DFT results

| Crystal | Space group | Functional | Remark | Result |
|---|---|---|---|---|
| orthorhombic PbS (lead sulphide) | Cmcm, orthorhombic | rev-vdW-DF2 | - | cell volume 207.8 Å³; number of formula units Z 4 |
| orthorhombic Ca9Na2O4Sn3 | Cmmm, orthorhombic | r2SCAN+rVV10 | - | cell volume (36 atoms) 768.2 Å³; volume per atom 21.34 Å³ |
| tetragonal Fe4Ga | I4/m, tetragonal | DFT (r2SCAN) | - | cell volume 121.9 Å³; number of formula units Z 2 |
| wilkmanite (trinickel tetraselenide) | - | HSE12s | - | cell volume 234.0 Å³; number of formula units Z 2; volume per atom 16.72 Å³ |
| orthorhombic Au2BeCdCs2Te4 | C222, orthorhombic | r2SCANh | - | cell volume 708.6 Å³; number of atoms in the cell 20 |
| monoclinic B5GaN3P3 | Cm, monoclinic | PET-OMAD-S (machine-learned potential) | - | cell volume 226.8 Å³; number of atoms in the cell 24 |
| KHAs2O6 | P21/c | PET-OMat-S (machine-learned potential) | - | cell volume 568.7 Å³; number of formula units Z 4; volume per atom 14.22 Å³ |
| monoclinic S2Se4Sn2Zr | C2/m, monoclinic | vdW-DF3-opt1 | - | cell volume 442.2 Å³; number of atoms in the cell 18; volume per atom 24.57 Å³ |
| cubic Mn3Sn | Pm-3n, cubic | hybrid DFT (HSE06) | not the ground state | cell volume (Z = 2) 148.2 Å³ |
| monoclinic GaO6Ti3 | C2, monoclinic | r2SCAN+U | - | cell volume 421.6 Å³; number of formula units Z 4; volume per atom 10.54 Å³ |
| orthorhombic CMn7 | Cmmm, orthorhombic | DFT (r2SCAN) | - | cell volume 428.8 Å³; number of formula units Z 4 |
| tetragonal Mg2Pt9Ru | P4/mmm, tetragonal | DFT (r2SCAN) | - | cell volume 180.7 Å³; number of atoms in the cell 12 |